DFT results

[rev-vdW-DF2] Pb4PdS4 (space group R3m): mean atomic volume = 25.7 Å³ per atom
[r²SCAN + spin-orbit coupling] Ga2Ir (space group Cmcm), holes (remark: The undoped crystal's own electrons and holes change the coefficient by 10 μV/K or more up to 10²¹ per cm³ at 300 K, up to 10²¹ at 600 K and up to 10²¹ at 900 K, and the second set's often at heavier doping and lower temperature too. Those values hang on the overlap, and on giving electrons and holes the same relaxation time. HSE06 gives these bands no gap): maximum power factor divided by relaxation time at room temperature = 0.029 ×10¹⁰ W/(m K² s), maximum power factor divided by relaxation time at 600 K = 0.19 ×10¹⁰ W/(m K² s), maximum power factor divided by relaxation time at 900 K = 0.61 ×10¹⁰ W/(m K² s)
[rVV10] CuSbSeTe (space group R-3m): theoretical energy gap = 0.25 eV
[r²SCAN shifted to the HSE06 gap] SnIrZrLi (space group F-43m): long-wavelength limit of the optical refractive index n∞ = 3.81, high-frequency dielectric constant = 14.5, refractive index at 589 nm = 4.48, direct absorption edge (α = 1 μm⁻¹) = 2.63 eV, theoretical absorption onset energy minus bandgap = 0.45 eV, direct absorption edge (α = 10 μm⁻¹) = 2.71 eV
[r²SCAN] Ag3La2Sr (space group P4/mmm): average QTAIM charge of Sr = 1.28 e, average QTAIM charge of La = 1.33 e, average QTAIM charge of Ag = -1.32 e
[r²SCAN] SrCaPt2 (space group P-6m2): density of states at the Fermi energy = 0.31 per eV per atom
[r²SCAN] Ga2AuPtLa (space group P4/nmm): orbital-resolved DOS at EF for La 5d (eV⁻¹ per La atom) = 0.77, orbital-resolved DOS at EF for La 4f (eV⁻¹ per La atom) = 0.076, orbital-resolved DOS at EF for Pt 5d (eV⁻¹ per Pt atom) = 0.42, orbital-resolved DOS at EF for Au 5d (eV⁻¹ per Au atom) = 0.085, orbital-resolved DOS at EF for Ga 4s (eV⁻¹ per Ga atom) = 0.039, orbital-resolved DOS at EF for Ga 4p (eV⁻¹ per Ga atom) = 0.42
[r²SCAN] Tc2Zr (space group P6_3/mmc): Drude plasma frequency in the a direction = 3.9 eV, plasma frequency ωp along c = 4.2 eV
[r²SCAN] Zn4NiY (space group P-6m2): wavelength at the reflectance minimum = 430 nm, dip reflectivity R_dip = 43 %
[r²SCAN] CaLa3Co8P8 (space group P4/mmm): total magnetic moment per atom = 0.14 μ_B/atom
[r²SCAN] ZrRuRhZn (space group Pmmm): ε1 at 633 nm = 16, imaginary part of the relative permittivity at 633 nm = 17
[r²SCAN+rVV10] UAc2Rb2Se6 (space group C2/m): electron effective mass along b = 27 m0, electron effective mass me* at 5° from a = 30 m0